cubic InScN₂ in Fd3̄m
functional: PBE
conventional cell volume: 784.5 Å³
number of formula units Z: 16

AlB2-type tantalum diboride
functional: PBE
cell volume: 27.62 Å³
number of atoms in the cell: 3

TiO(SO4) in Pnma
functional: HSEsol
unit cell volume (Z = 4): 375.5 Å³

double perovskite calcium orthotellurate
functional: HSE06
unit-cell volume (20 atoms): 259.6 Å³

NiCu4 in I4/m
functional: AM05
unit cell volume: 110.9 Å³
number of formula units Z: 2

Zr2ScAl9 in P-3m1
functional: LDA
unit cell volume (12 atoms): 196.7 Å³

tetragonal Pd₃Cr in I4/mmm
functional: r2SCAN
unit-cell volume: 236.0 Å³
number of atoms in the cell: 16

orthorhombic AlMgSbTe in Pmn2₁
functional: r²SCAN+rVV10
cell volume V: 249.7 Å³
number of atoms in the cell: 8

MnFe6Sn in Cmmm
functional: r2SCAN
unit cell volume (Z = 8): 855.7 Å³
volume per atom: 13.37 Å³

orthorhombic Ru₃VTi₄ in Pmmm
functional: r2SCAN
cell volume V (8 atoms): 117.8 Å³

orthorhombic CoFeSi in Pnma
functional: PBEsol
volume of the unit cell: 125.5 Å³
number of formula units Z: 4

hexagonal HfGaN₂ in P6₃/mmc
functional: r2SCAN
unit cell volume: 246.6 Å³
number of atoms in the cell: 16